{"compound": "dysprosium ruthenium germanide (Dy3Ru2Ge3)", "space_group": "Cmcm", "method": "r2SCAN meta-GGA", "energy above the hull (EAH) [meV atom⁻¹]": 15, "density of states at the Fermi energy [per eV per atom]": 0.39, "unenhanced Sommerfeld coefficient γ [mJ/(mol K²)]": 7.28, "theoretical density [g/cc]": 9.46}
{"compound": "calcium iridium phosphide (Ca5Ir19P12)", "space_group": "P-62m", "method": "r2SCAN meta-GGA", "energy above the hull (EAH) [meV atom⁻¹]": 0.0, "crystal binding energy relative to isolated atoms [eV/atom]": 5.98, "density of states at the Fermi energy [per eV per atom]": 0.34, "unenhanced Sommerfeld coefficient γ [mJ/(mol K²)]": 29.2, "theoretical density [g/cc]": 12.88, "SOC-corrected formation energy [eV/atom]": -0.773}
{"compound": "lithium antimonide (Li2Sb)", "space_group": "P-62c", "method": "r2SCAN meta-GGA", "energy above the hull (EAH) [meV atom⁻¹]": 0.0, "crystal binding energy relative to isolated atoms [eV/atom]": 2.57, "density of states at the Fermi energy [per eV per atom]": 0.16, "unenhanced Sommerfeld coefficient γ [mJ/(mol K²)]": 1.14, "theoretical density [g/cc]": 3.80, "SOC-corrected formation energy [eV/atom]": -0.665, "observed": "density = 3.79 g/cm³ (Mg2Ga type, directly measured density)"}
{"compound": "YInSeS", "space_group": "P-6m2", "method": "r2SCAN+rVV10", "vibrational entropy at 50 K [J/(mol K)]": 32.0, "vibrational entropy at 100 K [J/(mol K)]": 72.4, "vibrational entropy at 200 K [J/(mol K)]": 130.0, "vibrational entropy at 298 K [J/(mol K)]": 167.2, "vibrational entropy at 600 K [J/(mol K)]": 235.6, "vibrational entropy at 1000 K [J/(mol K)]": 286.0}
{"compound": "vanadium molybdenum silicide (V2MoSi6)", "space_group": "C222", "method": "r2SCAN meta-GGA", "energy above the hull (EAH) [meV atom⁻¹]": 12, "crystal binding energy relative to isolated atoms [eV/atom]": 5.23, "density of states at the Fermi energy [per eV per atom]": 0.39, "unenhanced Sommerfeld coefficient γ [mJ/(mol K²)]": 8.19, "theoretical density [g/cc]": 5.28}
{"compound": "Ba2Ag3Ga4Al intermetallic", "space_group": "P-4m2", "method": "r2SCAN meta-GGA", "energy above the hull (EAH) [meV atom⁻¹]": 60, "crystal binding energy relative to isolated atoms [eV/atom]": 3.09, "density of states at the Fermi energy [per eV per atom]": 0.50, "unenhanced Sommerfeld coefficient γ [mJ/(mol K²)]": 11.7, "theoretical density [g/cc]": 6.46}
{"compound": "C12H24INaO6", "space_group": "R-3", "method": "r2SCAN+rVV10", "CV at 50 K [J/(mol K)]": 106, "CV at 100 K [J/(mol K)]": 176, "CV at 200 K [J/(mol K)]": 273, "CV at 298 K [J/(mol K)]": 365, "CV at 600 K [J/(mol K)]": 629, "CV at 1000 K [J/(mol K)]": 818}
{"compound": "titanium tantalum chromium carbide (Ti4TaCrC4)", "space_group": "P3m1", "method": "PBEsol+DMFT", "electronic specific heat coefficient [mJ/(mol K²)]": 16.85}
{"compound": "Hf2MoPt intermetallic", "space_group": "P4/mmm", "method": "r2SCAN meta-GGA", "energy above the hull (EAH) [meV atom⁻¹]": 9, "crystal binding energy relative to isolated atoms [eV/atom]": 6.68, "density of states at the Fermi energy [per eV per atom]": 0.62, "unenhanced Sommerfeld coefficient γ [mJ/(mol K²)]": 5.84, "theoretical density [g/cc]": 14.93, "SOC-corrected formation energy [eV/atom]": -0.672}
{"compound": "Sc2Pt4Al3 intermetallic", "space_group": "Cmce", "method": "r2SCAN meta-GGA", "energy above the hull (EAH) [meV atom⁻¹]": 31, "crystal binding energy relative to isolated atoms [eV/atom]": 5.82, "density of states at the Fermi energy [per eV per atom]": 0.41, "unenhanced Sommerfeld coefficient γ [mJ/(mol K²)]": 8.64, "theoretical density [g/cc]": 10.62, "SOC-corrected formation energy [eV/atom]": -1.190}
{"compound": "BaCu3Zn2 intermetallic", "space_group": "P6/mmm", "method": "r2SCAN meta-GGA", "energy above the hull (EAH) [meV atom⁻¹]": 80, "crystal binding energy relative to isolated atoms [eV/atom]": 2.83, "density of states at the Fermi energy [per eV per atom]": 0.43, "unenhanced Sommerfeld coefficient γ [mJ/(mol K²)]": 6.12, "theoretical density [g/cc]": 7.12}
{"compound": "CoPtAl2 intermetallic", "space_group": "P1", "method": "PBEsol+DMFT", "electronic specific heat coefficient [mJ/(mol K²)]": 10.236}
{"compound": "ScCoPdAl", "space_group": "F-43m", "method": "r2SCAN meta-GGA", "energy above the hull (EAH) [meV atom⁻¹]": 24, "crystal binding energy relative to isolated atoms [eV/atom]": 4.81, "density of states at the Fermi energy [per eV per atom]": 0.34, "unenhanced Sommerfeld coefficient γ [mJ/(mol K²)]": 3.24, "theoretical density [g/cc]": 6.62}
{"compound": "CrRu3Al2", "space_group": "Cmmm", "method": "PBEsol+DMFT", "electronic specific heat coefficient [mJ/(mol K²)]": 24.054}
{"compound": "Ni6RhZn intermetallic", "space_group": "Fmmm", "method": "r2SCAN meta-GGA", "energy above the hull (EAH) [meV atom⁻¹]": 56, "crystal binding energy relative to isolated atoms [eV/atom]": 4.41, "density of states at the Fermi energy [per eV per atom]": 0.83, "unenhanced Sommerfeld coefficient γ [mJ/(mol K²)]": 15.68, "theoretical density [g/cc]": 9.57}
{"compound": "BaNb4O5F", "space_group": "P4/mmm", "method": "r2SCAN meta-GGA", "energy above the hull (EAH) [meV atom⁻¹]": 45, "crystal binding energy relative to isolated atoms [eV/atom]": 6.57, "density of states at the Fermi energy [per eV per atom]": 0.18, "unenhanced Sommerfeld coefficient γ [mJ/(mol K²)]": 4.6, "theoretical density [g/cc]": 6.89}